Simulation summary

Compound	Symmetry	Theory	Result
PuSrTl2Cl8	#2	r²SCAN+U	3p orbital population per Cl atom (occupied states) 5.4; mean energy of the filled chlorine 3p states measured from the valence band edge -1.93 eV
AlGaZn3Se6	#146	DFT-r2SCAN	3d orbital population per Zn atom (occupied states) 10; mean energy of the filled zinc 3d states measured from the valence band edge -6.37 eV; 4s orbital population per Ga atom (occupied states) 1.0; mean energy of the filled gallium 4s states measured from the valence band edge -7.30 eV; 4p orbital population per Ga atom (occupied states) 1.7; 3p orbital population per Al atom (occupied states) 1.6
SnInPd4Mg2	#166	DFT-r2SCAN	5s orbital population per Sn atom (occupied states) 1.4; centre of gravity of the occupied Sn 5s states with respect to the Fermi energy -8.29 eV; 5p orbital population per Sn atom (occupied states) 3.1; centre of gravity of the occupied Sn 5p states with respect to the Fermi energy -3.64 eV
ordered RbI0.25Br0.5Cl0.25	#74	r²SCAN+rVV10	3p orbital population per Cl atom (occupied states) 5.8; mean energy of the filled chlorine 3p states measured from the valence band edge -1.02 eV
Mg5Zr	P4/mmm	DFT-r2SCAN	4d orbital population per Zr atom (occupied states) 3.6; centre of gravity of the occupied Zr 4d states with respect to the Fermi energy -1.09 eV
C17H18O3S	P-1	r²SCAN+rVV10	3p orbital population per S atom (occupied states) 2.8; mean energy of the filled sulfur 3p states measured from the valence band edge -4.82 eV
C4H24Cl7LuN4	Pba2	r²SCAN+rVV10	4f orbital population per Lu atom (occupied states) 14; mean energy of the filled lutetium 4f states measured from the valence band edge -2.22 eV; 2p orbital population per C atom (occupied states) 3.2; mean energy of the filled carbon 2p states measured from the valence band edge -4.18 eV; 3p orbital population per Cl atom (occupied states) 5.6; mean energy of the filled chlorine 3p states measured from the valence band edge -0.80 eV
CaCoSi3	Cmmm	DFT-r2SCAN	3d orbital population per Co atom (occupied states) 8.1; centre of gravity of the occupied Co 3d states with respect to the Fermi energy -1.91 eV; 3p orbital population per Si atom (occupied states) 3.0; centre of gravity of the occupied Si 3p states with respect to the Fermi energy -3.38 eV
C16H8Br2F4N2	#2	r²SCAN+rVV10	4p orbital population per Br atom (occupied states) 4.9; mean energy of the filled bromine 4p states measured from the valence band edge -2.44 eV; 2p orbital population per F atom (occupied states) 5.2; mean energy of the filled fluorine 2p states measured from the valence band edge -6.23 eV
IrTiGe	#62	DFT-r2SCAN	4p orbital population per Ge atom (occupied states) 3.1; centre of gravity of the occupied Ge 4p states with respect to the Fermi energy -4.37 eV
Al3Cr2V4C3	#15	DFT-r2SCAN	2p orbital population per C atom (occupied states) 3.2; centre of gravity of the occupied C 2p states with respect to the Fermi energy -4.72 eV
C13H11N3O2Os	#2	r²SCAN+rVV10	2p orbital population per N atom (occupied states) 3.5; mean energy of the filled nitrogen 2p states measured from the valence band edge -5.24 eV; 1s orbital population per H atom (occupied states) 0.6; mean energy of the filled hydrogen 1s states measured from the valence band edge -6.15 eV
IrRh2Fe	#139	DFT-r2SCAN	3d orbital population per Fe atom (occupied states) 6.4; centre of gravity of the occupied Fe 3d states with respect to the Fermi energy -3.57 eV; 4d orbital population per Rh atom (occupied states) 8.2; centre of gravity of the occupied Rh 4d states with respect to the Fermi energy -3.11 eV; 5d orbital population per Ir atom (occupied states) 7.9; centre of gravity of the occupied Ir 5d states with respect to the Fermi energy -3.46 eV
V8MoRu2	C2/m	DFT-r2SCAN	3d orbital population per V atom (occupied states) 3.9; centre of gravity of the occupied V 3d states with respect to the Fermi energy -1.72 eV; 4d orbital population per Mo atom (occupied states) 5.5; centre of gravity of the occupied Mo 4d states with respect to the Fermi energy -2.39 eV; 4d orbital population per Ru atom (occupied states) 7.3; centre of gravity of the occupied Ru 4d states with respect to the Fermi energy -3.21 eV
TiCrLaBaO6	#216	r²SCAN+U	5p orbital population per Ba atom (occupied states) 5.9; mean energy of the filled barium 5p states measured from the valence band edge -10.76 eV; 5d orbital population per La atom (occupied states) 1.1; mean energy of the filled lanthanum 5d states measured from the valence band edge -3.60 eV; 4f orbital population per La atom (occupied states) 0.2; mean energy of the filled lanthanum 4f states measured from the valence band edge -2.57 eV
BaNaH	#129	r²SCAN+rVV10	5p orbital population per Ba atom (occupied states) 6.0; centre of gravity of the occupied Ba 5p states with respect to the Fermi energy -14.31 eV; 1s orbital population per H atom (occupied states) 1.6; centre of gravity of the occupied H 1s states with respect to the Fermi energy -3.69 eV
MnFe2P3O12	#15	r²SCAN+U	2p orbital population per O atom (occupied states) 5.1; mean energy of the filled oxygen 2p states measured from the valence band edge -3.14 eV
Mg2Pd3Au3	Pmmm	DFT-r2SCAN	4d orbital population per Pd atom (occupied states) 9.5; centre of gravity of the occupied Pd 4d states with respect to the Fermi energy -2.42 eV; 5d orbital population per Au atom (occupied states) 9.8; centre of gravity of the occupied Au 5d states with respect to the Fermi energy -4.49 eV
Ga2Au4CuLa	#166	DFT-r2SCAN	5d orbital population per Au atom (occupied states) 9.6; centre of gravity of the occupied Au 5d states with respect to the Fermi energy -4.99 eV; 4s orbital population per Ga atom (occupied states) 1.4; centre of gravity of the occupied Ga 4s states with respect to the Fermi energy -6.61 eV; 4p orbital population per Ga atom (occupied states) 2.4; centre of gravity of the occupied Ga 4p states with respect to the Fermi energy -3.60 eV
C6H3N2SBr	#2	r²SCAN+rVV10	2p orbital population per C atom (occupied states) 2.7; mean energy of the filled carbon 2p states measured from the valence band edge -4.93 eV; 1s orbital population per H atom (occupied states) 0.7; mean energy of the filled hydrogen 1s states measured from the valence band edge -5.70 eV; 2p orbital population per N atom (occupied states) 3.6; mean energy of the filled nitrogen 2p states measured from the valence band edge -3.65 eV
Ba2YInO5	Cmc21	DFT-r2SCAN	5p orbital population per In atom (occupied states) 0.8; mean energy of the filled indium 5p states measured from the valence band edge -2.51 eV; 2p orbital population per O atom (occupied states) 5.1; mean energy of the filled oxygen 2p states measured from the valence band edge -1.23 eV
RbVOF3	Pbam	r²SCAN+U	4p orbital population per Rb atom (occupied states) 6.0; mean energy of the filled rubidium 4p states measured from the valence band edge -9.43 eV; 3d orbital population per V atom (occupied states) 2.9; mean energy of the filled vanadium 3d states measured from the valence band edge -3.24 eV; 2p orbital population per O atom (occupied states) 4.6; mean energy of the filled oxygen 2p states measured from the valence band edge -3.06 eV
Sc4NbGa3	I4/mcm	DFT-r2SCAN	3d orbital population per Sc atom (occupied states) 1.8; centre of gravity of the occupied Sc 3d states with respect to the Fermi energy -1.38 eV; 4d orbital population per Nb atom (occupied states) 4.3; centre of gravity of the occupied Nb 4d states with respect to the Fermi energy -1.82 eV; 4s orbital population per Ga atom (occupied states) 1.2; centre of gravity of the occupied Ga 4s states with respect to the Fermi energy -6.47 eV
Ga4Au3ScLa2	#115	DFT-r2SCAN	5d orbital population per Au atom (occupied states) 9.5; centre of gravity of the occupied Au 5d states with respect to the Fermi energy -5.12 eV; 4s orbital population per Ga atom (occupied states) 1.2; centre of gravity of the occupied Ga 4s states with respect to the Fermi energy -6.30 eV; 4p orbital population per Ga atom (occupied states) 2.4; centre of gravity of the occupied Ga 4p states with respect to the Fermi energy -2.52 eV
Sn4In2Sr3	#12	DFT-r2SCAN	5p orbital population per Sn atom (occupied states) 3.2; centre of gravity of the occupied Sn 5p states with respect to the Fermi energy -1.67 eV
GaNi2La5	#140	DFT-r2SCAN	5d orbital population per La atom (occupied states) 2.3; centre of gravity of the occupied La 5d states with respect to the Fermi energy -1.50 eV; 4f orbital population per La atom (occupied states) 0.2; centre of gravity of the occupied La 4f states with respect to the Fermi energy -1.16 eV; 3d orbital population per Ni atom (occupied states) 8.8; centre of gravity of the occupied Ni 3d states with respect to the Fermi energy -1.93 eV
Ta4CS5	#12	DFT-r2SCAN	5d orbital population per Ta atom (occupied states) 3.8; 2p orbital population per C atom (occupied states) 3.3; centre of gravity of the occupied C 2p states with respect to the Fermi energy -5.94 eV; 3p orbital population per S atom (occupied states) 4.5; centre of gravity of the occupied S 3p states with respect to the Fermi energy -4.52 eV
BaMgGa2Si	Imm2	DFT-r2SCAN	5p orbital population per Ba atom (occupied states) 5.9; centre of gravity of the occupied Ba 5p states with respect to the Fermi energy -13.79 eV; 4s orbital population per Ga atom (occupied states) 1.2; centre of gravity of the occupied Ga 4s states with respect to the Fermi energy -6.65 eV; 4p orbital population per Ga atom (occupied states) 2.6; centre of gravity of the occupied Ga 4p states with respect to the Fermi energy -3.03 eV
PtRhVTa	#47	DFT-r2SCAN	5d orbital population per Pt atom (occupied states) 8.8; centre of gravity of the occupied Pt 5d states with respect to the Fermi energy -4.43 eV
Sr3Fe2RhO9	P-3m1	r²SCAN+U	3d orbital population per Fe atom (occupied states) 5.7; mean energy of the filled iron 3d states measured from the valence band edge -5.05 eV; 4d orbital population per Rh atom (occupied states) 6.5; mean energy of the filled rhodium 4d states measured from the valence band edge -4.94 eV; 2p orbital population per O atom (occupied states) 5.1; mean energy of the filled oxygen 2p states measured from the valence band edge -2.34 eV
Sc4OsCu2Ga	R-3m	DFT-r2SCAN	4s orbital population per Ga atom (occupied states) 1.3; centre of gravity of the occupied Ga 4s states with respect to the Fermi energy -6.51 eV; 4p orbital population per Ga atom (occupied states) 2.9; centre of gravity of the occupied Ga 4p states with respect to the Fermi energy -2.16 eV
TiAg4S5	#79	DFT-r2SCAN	4d orbital population per Ag atom (occupied states) 9.7; mean energy of the filled silver 4d states measured from the valence band edge -3.59 eV; 3d orbital population per Ti atom (occupied states) 2.6; mean energy of the filled titanium 3d states measured from the valence band edge -2.74 eV; 3p orbital population per S atom (occupied states) 4.8; mean energy of the filled sulfur 3p states measured from the valence band edge -2.98 eV